Computed values

Crystal, Space group, Case, Theory, Remark, Result
OsSe2Br12, C2/m, -, r²SCAN+rVV10, -, shortest Se–Br bond length 2.37 Å; shortest Os–Br bond length 2.48 Å
InBF4, Pnma, holes, HSE06 + spin-orbit coupling, "The holes are so heavy that they may hop rather than move in bands, which the calculation assumes", maximum S²σ/τ at 300 K 19 ×10¹⁰ W/(m K² s); maximum S²σ/τ at 600 K 27 ×10¹⁰ W/(m K² s); maximum S²σ/τ at 900 K 31 ×10¹⁰ W/(m K² s)
Cu3Pd4Sb2, C2/m, -, r2SCAN, -, reflectivity for light of wavelength 450 nm 50 %; reflectivity for light of wavelength 550 nm 51 %; reflectivity for light of wavelength 633 nm 53 %; reflectivity for light of wavelength 650 nm 55 %
CsGeICl2, Cm, -, r2SCAN, -, "bandgap (r2SCAN, SOC not included) 1.06 eV"
LuO3Pr, Pnma, -, r2SCAN, 4f levels left out, theoretical direct band gap 5.01 eV
Rh2Mg2Sn, P-3m1, -, vdW-DF3-opt1, -, V/N 18.3 Å^3/atom
FeNiO12V4, C2, -, r²SCAN+U, -, hull distance 16 meV/atom; calculated density 3.52 g/cc
La2PtAl6Ge4, R-3m, -, "r²SCAN, from the optical spectrum", -, plasma frequency of the Drude term 3.57 eV
Hf3N3Y, P6/mmm, -, r2SCAN, -, largest local moment 0.16 Bohr magnetons; volume magnetization μ0M 0.04 T; abs((N_↑ − N_↓)/(N_↑ + N_↓)) at EF 14 %
LuO3Y (21-1), C2, "terminated by 3 O, with 3 O and 3 O beneath, from the bulk band edges", r2SCAN, -, valence band maximum below the vacuum level 6.05 eV
SiSe2 (silicon diselenide), P21/c, "Se_Si center, Wyckoff 4e, x = 0.12, y = 0.06, z = 0.12", r²SCAN+rVV10 with HSE06 band edges, further charges may be stable, number of singly occupied orbitals in the +2 charge state 0.00; number of singly occupied orbitals in the 0 charge state 0.00; number of singly occupied orbitals in the -1 charge state 1; number of singly occupied orbitals in the -2 charge state 0.00
Cl16HgK8Pb3, C2/m, -, r²SCAN+rVV10, -, shear modulus 9 GPa; Young's modulus 24 GPa